DFT results

At the DFT (r2SCAN) level, Na3Au2InO4 [I222, No. 23] shows a net spin moment of 0.0 Bohr magnetons per atom.
According to DFT (r2SCAN), LaAgRuO4 [P2_1/c, No. 14] has a net spin moment of 0.0 Bohr magnetons per atom.
At the r2SCAN+U level, MnTiTaO6 [P4_2nm, No. 102] shows a net spin moment of 0.0 Bohr magnetons per atom.
According to DFT-PBEsol, DyNiSi2 [Cmcm] (remark: not the ground state) has a net spin moment of 1.2 Bohr magnetons per atom.
According to DFT-PBEsol, the (10-10) surface of NbCo2 [P63/mmc] (8.2 Å film) has a net spin moment of 0.1 Bohr magnetons per atom.
According to r2SCAN+rVV10, CePuBr5 [P21/m] has a net spin moment of 1.0 Bohr magnetons per atom.
According to DFT (r2SCAN), Li3Mn2US6 [C2/m, No. 12] has a net spin moment of 0.0 Bohr magnetons per atom.
At the DFT (r2SCAN) level, AgMgP2O7 [C2] shows a net spin moment of 0.0 Bohr magnetons per atom.
At the r2SCAN+U level, Ba4Y2Cu5PdO14 [Pmmm, No. 47] shows a net spin moment of 0.0 Bohr magnetons per atom.
According to DFT (r2SCAN), La3MgZn [Cmcm, No. 63] has a net spin moment of 0.0 Bohr magnetons per atom.
According to hybrid DFT (HSE06), EuHfS3 (100) [Pnma, No. 62] (thickness t = 14.1 Å) has a net spin moment of 1.4 Bohr magnetons per atom.
At the DFT-PBEsol level, the (111) surface of Rb2ReCl6 [Fm-3m] (5.7 Å film) (remark: not the ground state) shows a net spin moment of 0.3 Bohr magnetons per atom.
At the hybrid DFT (HSE06) level, La2Y3Ru2 [C2/c, No. 15] shows a net spin moment of 0.0 Bohr magnetons per atom.
According to DFT (r2SCAN), GdTmIn [P6_3/mmc, No. 194] has a net spin moment of 3.0 Bohr magnetons per atom.
According to r2SCAN+rVV10, NaBiTe2 [I4_1/amd, No. 141] has a net spin moment of 0.0 Bohr magnetons per atom.
According to DFT (r2SCAN), NbRe4N3 [P-6m2, No. 187] has a net spin moment of 0.0 Bohr magnetons per atom.